{"formula": "tetragonal F4KPu", "sg": "No. 123", "xc": "r²SCAN+U", "energy above the ground-state hull [meV/atom]": 0.0, "calculated density [g/cm³]": 6.00}
{"formula": "trigonal GdO4PrRb2", "sg": "No. 164", "xc": "r2SCAN", "remark": "4f levels left out", "energy above the ground-state hull [meV/atom]": 9, "calculated density [g/cm³]": 5.99, "total magnetization excluding the 4f moments of praseodymium [μB per formula unit]": 0.00}
{"formula": "hexagonal RbNiF3", "sg": "P63/mmc", "xc": "r²SCAN+U", "energy above the ground-state hull [meV/atom]": 0.0, "calculated density [g/cm³]": 4.73, "experiment": "density 4.742 g/cm³ (6H, single crystal, X-ray density, X-ray diffraction)"}
{"formula": "tetragonal AgFrO", "sg": "No. 139", "xc": "r²SCAN+rVV10", "energy above the ground-state hull [meV/atom]": 0.0, "calculated density [g/cm³]": 7.03, "DFT+SOC formation energy [eV per atom]": -0.842}
{"formula": "monoclinic GdMoO5", "sg": "No. 14", "xc": "r2SCAN", "energy above the ground-state hull [meV/atom]": 53, "energy of cohesion [eV per atom]": 6.01, "calculated density [g/cm³]": 5.32}
{"formula": "rhombohedral F6NiTe", "sg": "No. 148", "xc": "r²SCAN+U", "energy above the ground-state hull [meV/atom]": 108, "calculated density [g/cm³]": 4.46, "DFT+SOC formation energy [eV per atom]": -2.151}
{"formula": "trigonal Cl6GaHfK", "sg": "No. 163", "xc": "r²SCAN+rVV10", "energy above the ground-state hull [meV/atom]": 72, "energy of cohesion [eV per atom]": 3.96, "calculated density [g/cm³]": 3.16, "DFT+SOC formation energy [eV per atom]": -1.902}
{"formula": "monoclinic C5H6BrClN4", "sg": "No. 15", "xc": "r²SCAN+rVV10", "energy above the ground-state hull [meV/atom]": 236, "energy of cohesion [eV per atom]": 4.51, "calculated density [g/cm³]": 2.14}
{"formula": "triclinic C16H28Cl2Pt", "sg": "No. 2", "xc": "r²SCAN+rVV10", "energy above the ground-state hull [meV/atom]": 69, "energy of cohesion [eV per atom]": 4.37, "calculated density [g/cm³]": 2.08, "DFT+SOC formation energy [eV per atom]": -0.162}
{"formula": "monoclinic Cs2Cu3F12Ti", "sg": "No. 14", "xc": "r²SCAN+U", "energy above the ground-state hull [meV/atom]": 0.0, "calculated density [g/cm³]": 4.29}
{"formula": "orthorhombic CoO4SrY", "sg": "No. 63", "xc": "r²SCAN+U", "energy above the ground-state hull [meV/atom]": 88, "calculated density [g/cm³]": 5.98}
{"formula": "monoclinic AgBaSeTe2Y", "sg": "No. 12", "xc": "r²SCAN+rVV10", "energy above the ground-state hull [meV/atom]": 30, "energy of cohesion [eV per atom]": 4.49, "calculated density [g/cm³]": 6.06, "DFT+SOC formation energy [eV per atom]": -1.580}
{"formula": "CsCuFeF6", "sg": "P-1", "xc": "r²SCAN+U", "energy above the ground-state hull [meV/atom]": 0.0, "calculated density [g/cm³]": 4.32}
{"formula": "monoclinic Cl5PuRb", "sg": "No. 15", "xc": "r²SCAN+U", "energy above the ground-state hull [meV/atom]": 37, "calculated density [g/cm³]": 3.48}
{"formula": "monoclinic caesium tetrachloroaurate", "sg": "No. 15", "xc": "r²SCAN+rVV10", "energy above the ground-state hull [meV/atom]": 0.0, "energy of cohesion [eV per atom]": 2.85, "calculated density [g/cm³]": 4.34, "DFT+SOC formation energy [eV per atom]": -1.219, "experiment": "density 4.118 g/cm³ (monoclinic)"}
{"formula": "monoclinic Cu2La2O5", "sg": "No. 15", "xc": "r2SCAN", "energy above the ground-state hull [meV/atom]": 33, "energy of cohesion [eV per atom]": 5.69, "calculated density [g/cm³]": 6.93}
{"formula": "EuSnF7", "sg": "P21", "xc": "r2SCAN", "energy above the ground-state hull [meV/atom]": 8, "energy of cohesion [eV per atom]": 4.58, "calculated density [g/cm³]": 4.79, "DFT+SOC formation energy [eV per atom]": -3.295}
{"formula": "rhombohedral O3PdSr", "sg": "No. 167", "xc": "r2SCAN", "energy above the ground-state hull [meV/atom]": 55, "energy of cohesion [eV per atom]": 4.46, "calculated density [g/cm³]": 6.52}
{"formula": "monoclinic Co2LaO8Sr3", "sg": "No. 8", "xc": "r²SCAN+U", "energy above the ground-state hull [meV/atom]": 0.0, "calculated density [g/cm³]": 5.92}
{"formula": "Cs3Gd2Br9", "sg": "R-3c", "xc": "r²SCAN+rVV10", "energy above the ground-state hull [meV/atom]": 0.0, "energy of cohesion [eV per atom]": 3.88, "calculated density [g/cm³]": 4.66}
{"formula": "C2H6O2N4", "sg": "P21/c", "xc": "r²SCAN+rVV10", "energy above the ground-state hull [meV/atom]": 226, "energy of cohesion [eV per atom]": 4.23, "calculated density [g/cm³]": 1.80}
{"formula": "triclinic C22H12Cl2N2O", "sg": "No. 2", "xc": "r²SCAN+rVV10", "energy above the ground-state hull [meV/atom]": 320, "energy of cohesion [eV per atom]": 5.45, "calculated density [g/cm³]": 1.53}
{"formula": "monoclinic Li3Mg2O6Os", "sg": "No. 12", "xc": "r2SCAN", "energy above the ground-state hull [meV/atom]": 3, "energy of cohesion [eV per atom]": 4.98, "calculated density [g/cm³]": 5.34, "DFT+SOC formation energy [eV per atom]": -2.202}
{"formula": "orthorhombic AuCs2MnS4", "sg": "No. 38", "xc": "r²SCAN+rVV10", "energy above the ground-state hull [meV/atom]": 85, "energy of cohesion [eV per atom]": 3.53, "calculated density [g/cm³]": 3.66, "DFT+SOC formation energy [eV per atom]": -0.891}